{"formula": "Cu₃SnS₄", "sg": "P4̄3m", "xc": "r²SCAN", "volume [Å³ per atom]": 19.2}
{"formula": "V2OsBe", "sg": "Ama2", "xc": "r²SCAN", "volume [Å³ per atom]": 12.2}
{"formula": "TaWN", "sg": "P3m1", "xc": "GGA-PBEsol", "volume [Å³ per atom]": 12.6}
{"formula": "L12 PtCu₃", "case": "+1.5% (111) biaxial strain", "xc": "r²SCAN", "volume [Å³ per atom]": 12.7}
{"formula": "SnSiGe₂", "sg": "P4̄m2", "xc": "GGA-PBEsol", "volume [Å³ per atom]": 24.6}
{"formula": "Ca2Fe7O11", "sg": "C2/m", "xc": "r²SCAN+U", "volume [Å³ per atom]": 10.7}
{"formula": "CsCl-type LiAu", "sg": "Pm-3m", "xc": "r²SCAN", "volume [Å³ per atom]": 14.7}
{"formula": "YSeH", "sg": "P6̄m2", "xc": "r²SCAN", "volume [Å³ per atom]": 16.7}